TaV2S6 in R-3 by rVV10 -> cell volume V (hexagonal axes, Z = 3) 507.6 Å³, volume per atom 18.80 Å³
Ag2RuO2(AsO4) in C2/m by DFT-r2SCAN -> cell volume V 537.6 Å³, number of formula units Z 4
HfSiC2 in R3m by DFT (LDA) -> cell volume V (hexagonal axes) 152.7 Å³, number of formula units Z 3
CsKOsO4 in I-4 by DFT-PBEsol -> cell volume V 352.4 Å³, number of formula units Z 2
Au2Ag6Sb in Immm by DFT-HSE06 -> cell volume V (Z = 2) 333.7 Å³
Au4Co3IrTe8 in R-3m by SevenNet-l3i5 (machine-learned potential) -> cell volume V (hexagonal axes, Z = 3) 1244 Å³
Ti2CoNi3Al6 in I4mm by DFT-PBEsol -> cell volume V 311.6 Å³, number of atoms in the cell 24, volume per atom 12.98 Å³
Eu2AgCuSb2 in P-6m2 by DFT-PBEsol -> cell volume V (Z = 1) 145.1 Å³
InGaAl4Se6 in Cm by r²SCAN+D3(BJ) -> cell volume V (Z = 2) 620.8 Å³
Hf2Ni2GaBi in P-4m2 by BLYP -> cell volume V (Z = 1) 118.0 Å³
NaPu2Cl8 in C2/m by r²SCAN+rVV10 -> cell volume V 620.8 Å³, number of formula units Z 2
La4AsTe3 in Cmmm by HSE12s -> cell volume V 524.8 Å³, number of atoms in the cell 16, volume per atom 32.80 Å³
MgPt6Al in Fm-3m by DFT-r2SCAN -> cell volume V 476.5 Å³, number of formula units Z 4
BaSrMg2Zn4Ge4 in C2/m by DFT-r2SCAN -> cell volume V 514.0 Å³, number of formula units Z 2
Y3Lu3Al2N in Fmm2 by DFT-PBEsol -> cell volume V (36 atoms) 815.6 Å³, volume per atom 22.66 Å³
BaLaTi2O6 in P4/mmm by SevenNet-l3i5 (machine-learned potential) -> cell volume V 127.6 Å³, number of atoms in the cell 10, volume per atom 12.76 Å³